DFT-r2SCAN predicts that trigonal In2 O9 Sc4 in P-3c1 has a Sc 3d PDOS per atom integrated over occupied states of 1.2, an occupied Sc 3d band center relative to the valence band maximum of -2.18 eV, an In 5s PDOS per atom integrated over occupied states of 0.6, an occupied In 5s band center relative to the valence band maximum of -4.59 eV, an In 5p PDOS per atom integrated over occupied states of 0.7 and an occupied In 5p band center relative to the valence band maximum of -2.82 eV. r²SCAN+rVV10 predicts that KNa3Au2Bi2 in Pm has an average electron effective mass of 0.28 m_0. DFT-r2SCAN predicts that orthorhombic Cr1 Cu1 Se4 Zr1 in Imma has an EFG tensor eigenvalue Vzz for Cu of -1.99 ×10²¹ V/m², a quadrupole asymmetry parameter for copper of 0.81, an abs(CQ) for Cu of 10.6 MHz, a highest-frequency Cu NQR line of 5.86 MHz, an EFG tensor eigenvalue Vzz for Cr of -1.10 ×10²¹ V/m² and a quadrupole asymmetry parameter for chromium of 0.67. r²SCAN+U+rVV10 gives TiBr2 in P-3m1 (at 300 K) a 50% thermal conductivity accumulation frequency at 100 nm grain size of 58 cm^-1 and a 90% thermal conductivity accumulation frequency at 100 nm grain size of 96 cm^-1.